Calculated properties

compound, symmetry, method, remark, net magnetic moment μ [Bohr magnetons per atom]
orthorhombic Sc2Zr3In3, Pmmm, r2SCAN meta-GGA, -, 0.00
monoclinic Lu4ZrN4, C2/m, r2SCAN meta-GGA, -, 0.00
monoclinic CrFe2PtPd2, C2/m, DFT (PBEsol), -, 1.50
tetragonal SbB4As3O16, I-4, r²SCAN0, -, 0.00
cubic Gd3Bi5O12, I-43m, r2SCAN meta-GGA, -, 0.35
trigonal RuPd7Pt4, P-3m1, r2SCAN meta-GGA, -, 0.18
Ba6MgIn3, P21/m, r2SCAN meta-GGA, -, 0.00
ScNiRh2, P4/mmm, r2SCAN meta-GGA, -, 0.00
trigonal CaMgCoF6, P-31c, r²SCAN+U, -, 0.33
orthorhombic NbFePd4, Cmmm, r2SCAN meta-GGA, -, 0.42
cubic LiYMg6, P-43m, r2SCAN meta-GGA, the magnetic order is undecided, 0.08
tetragonal Tb2ZrAl9, P4/mmm, r2SCAN meta-GGA, 4f moments left out, 0.00
tetragonal NdFe2Si2, I4/mmm, LDA (VWN), -, 0.56
orthorhombic Mn3Co3Ni2, Immm, HSE06 hybrid DFT, -, 2.21
FeRuRh2, I4/mmm, r2SCAN meta-GGA, -, 0.00
trigonal manganese gallate, P-3m1, vdW-DF2, not the ground state, 0.68